SrZrSe3 (Pnma)
functional: r2SCAN+rVV10
shear modulus G: 30 GPa
elastic modulus (E): 75 GPa

RuSi (Pnma)
functional: DFT-r2SCAN
shear modulus G: 115 GPa
elastic modulus (E): 297 GPa
ν: 0.29
theoretical density: 7.99 g/cm3
bulk modulus of elasticity: 233 GPa
universal elastic anisotropy (A_U): 0.17
measured: RuSi (cubic): density = 8.246 g/cm³

CdAu₂F₈ (P4/mcc)
functional: DFT-r2SCAN
shear modulus G: 19.5 GPa
elastic modulus (E): 47.0 GPa
ν: 0.20
theoretical density: 6.40 g/cm3
bulk modulus of elasticity: 24.4 GPa
universal elastic anisotropy (A_U): 0.45

SrTaO₂N (Pmn2₁)
functional: DFT-r2SCAN
shear modulus G: 97.7 GPa
elastic modulus (E): 243 GPa
ν: 0.24
theoretical density: 7.96 g/cm3
bulk modulus of elasticity: 157 GPa
universal elastic anisotropy (A_U): 0.41

Ag₂GeSiTe₄ (Fmm2)
functional: r2SCAN+rVV10
shear modulus G: 14.4 GPa
elastic modulus (E): 38.6 GPa
ν: 0.34
theoretical density: 5.74 g/cm3
bulk modulus of elasticity: 37.1 GPa
universal elastic anisotropy (A_U): 1.5

WO(PO4) (C2/c)
functional: r2SCAN+U
shear modulus G: 59.9 GPa
elastic modulus (E): 144 GPa
ν: 0.20
theoretical density: 5.67 g/cm3
bulk modulus of elasticity: 47.5 GPa
universal elastic anisotropy (A_U): 5.4

BaPt2Ga5 (Immm)
functional: DFT-r2SCAN
shear modulus G: 41.6 GPa
elastic modulus (E): 105 GPa
ν: 0.26
theoretical density: 9.13 g/cm3
bulk modulus of elasticity: 71.0 GPa
universal elastic anisotropy (A_U): 0.19

Nd₂Ni₂Al (Immm)
functional: DFT-r2SCAN
shear modulus G: 28.9 GPa
elastic modulus (E): 77.8 GPa
ν: 0.35
theoretical density: 7.18 g/cm3
bulk modulus of elasticity: 84.1 GPa
universal elastic anisotropy (A_U): 0.48

Zr₄C₂SbAs (P6̄m2)
functional: DFT-r2SCAN
shear modulus G: 63.6 GPa
elastic modulus (E): 168 GPa
ν: 0.32
theoretical density: 7.05 g/cm3
bulk modulus of elasticity: 153 GPa
universal elastic anisotropy (A_U): 1.8

elpasolite Cs₂LiLuCl₆
functional: r2SCAN+rVV10
shear modulus G: 15.2 GPa
elastic modulus (E): 38.5 GPa
ν: 0.26
theoretical density: 4.01 g/cm3
bulk modulus of elasticity: 27.0 GPa
universal elastic anisotropy (A_U): 0.23

PtCu (P6̄m2)
functional: DFT-r2SCAN
shear modulus G: 77.1 GPa
elastic modulus (E): 207 GPa
ν: 0.34
theoretical density: 15.7 g/cm3
bulk modulus of elasticity: 216 GPa
universal elastic anisotropy (A_U): 0.68
measured: PtCu (hongshiite, R-3m): density = 15.75 g/cm³

K₃V₃O₈ (P3̄m1)
functional: r2SCAN+rVV10
shear modulus G: 39 GPa
elastic modulus (E): 97 GPa

CaMgS₂ (R3̄m)
functional: r2SCAN+rVV10
shear modulus G: 47 GPa
elastic modulus (E): 115 GPa

1T-TaSe₂ (P3̄m1)
functional: r2SCAN+D4
shear modulus G: 27 GPa
elastic modulus (E): 66 GPa

Hf3BN2 (Immm)
functional: DFT-r2SCAN
shear modulus G: 181 GPa
elastic modulus (E): 434 GPa
ν: 0.20
theoretical density: 12.9 g/cm3
bulk modulus of elasticity: 241 GPa
universal elastic anisotropy (A_U): 0.03

ZrCuIn (F4̄3m)
functional: DFT-r2SCAN
shear modulus G: 63.8 GPa
elastic modulus (E): 160 GPa
ν: 0.26
theoretical density: 7.51 g/cm3
bulk modulus of elasticity: 110 GPa
universal elastic anisotropy (A_U): 0.03

Mg5SeS4 (R-3m)
functional: DFT-r2SCAN
shear modulus G: 55 GPa
elastic modulus (E): 133 GPa

Sc5RuAu4 (P4/mmm)
functional: DFT-r2SCAN
shear modulus G: 43.0 GPa
elastic modulus (E): 116 GPa
ν: 0.34
theoretical density: 9.88 g/cm3
bulk modulus of elasticity: 123 GPa
universal elastic anisotropy (A_U): 0.19

SrPdSb (P6₃/mmc)
functional: r2SCAN+rVV10
shear modulus G: 24.1 GPa
elastic modulus (E): 64.0 GPa
ν: 0.33
theoretical density: 6.49 g/cm3
bulk modulus of elasticity: 56.3 GPa
universal elastic anisotropy (A_U): 0.63

Ba2Sc5In3O2 (I4/mmm)
functional: DFT-r2SCAN
shear modulus G: 31 GPa
elastic modulus (E): 75 GPa

Pt₂Al₃ (P3̄m1)
functional: DFT-r2SCAN
shear modulus G: 86 GPa
elastic modulus (E): 220 GPa

La₂NiPdN (P4/mmm)
functional: DFT-r2SCAN
shear modulus G: 34.4 GPa
elastic modulus (E): 93.0 GPa
ν: 0.35
theoretical density: 7.67 g/cm3
bulk modulus of elasticity: 103 GPa
universal elastic anisotropy (A_U): 0.74

UIn3 (Pm-3m)
functional: DFT-r2SCAN
shear modulus G: 43.8 GPa
elastic modulus (E): 108 GPa
ν: 0.24
theoretical density: 9.74 g/cm3
bulk modulus of elasticity: 69.3 GPa
universal elastic anisotropy (A_U): 0.09

Ir2PtB2 (I4/mmm)
functional: DFT-r2SCAN
shear modulus G: 123 GPa
elastic modulus (E): 320 GPa
ν: 0.30
theoretical density: 17.2 g/cm3
bulk modulus of elasticity: 271 GPa
universal elastic anisotropy (A_U): 0.24

HfTaMoIr (F-43m)
functional: DFT-r2SCAN
shear modulus G: 117 GPa
elastic modulus (E): 302 GPa
ν: 0.29
theoretical density: 16 g/cm3
bulk modulus of elasticity: 238 GPa
universal elastic anisotropy (A_U): 0.31

BaEr₂Te₄ (Pnma)
functional: r2SCAN+rVV10
shear modulus G: 24.3 GPa
elastic modulus (E): 62.0 GPa
ν: 0.27
theoretical density: 6.75 g/cm3
bulk modulus of elasticity: 45.8 GPa
universal elastic anisotropy (A_U): 0.11

La₃NiSiS₇ (P1)
functional: DFT-r2SCAN
shear modulus G: 32.1 GPa
elastic modulus (E): 82.9 GPa
ν: 0.29
theoretical density: 4.45 g/cm3
bulk modulus of elasticity: 65.9 GPa
universal elastic anisotropy (A_U): 0.12

FeSb₃(PO₄)₆ (R3)
functional: r2SCAN+U
shear modulus G: 49.7 GPa
elastic modulus (E): 120 GPa
ν: 0.21
theoretical density: 3.70 g/cm3
bulk modulus of elasticity: 67.4 GPa
universal elastic anisotropy (A_U): 0.52

Ba₂Pt₆GeSi (C2/m)
functional: DFT-r2SCAN
shear modulus G: 37.1 GPa
elastic modulus (E): 101 GPa
ν: 0.36
theoretical density: 12 g/cm3
bulk modulus of elasticity: 116 GPa
universal elastic anisotropy (A_U): 0.51

AgAsO₃ (R3̄)
functional: DFT-r2SCAN
shear modulus G: 32 GPa
elastic modulus (E): 88 GPa

TbFe(CN)₆·4H₂O (Cmcm)
functional: r2SCAN+rVV10
shear modulus G: 12.8 GPa
elastic modulus (E): 34.7 GPa
ν: 0.35
theoretical density: 2.38 g/cm3
bulk modulus of elasticity: 38.7 GPa
universal elastic anisotropy (A_U): 0.56

Mg₂ZnGa₅ (Pbam)
functional: DFT-r2SCAN
shear modulus G: 18.8 GPa
elastic modulus (E): 51.1 GPa
ν: 0.36
theoretical density: 5.55 g/cm3
bulk modulus of elasticity: 60.6 GPa
universal elastic anisotropy (A_U): 0.41